La4Ru3Cu [Pmm2] by r²SCAN => cell volume 191.1 Å³, number of atoms in the cell 8
NaGaS2 [I-42d] by GGA-PBEsol => cell volume (16 atoms) 358.9 Å³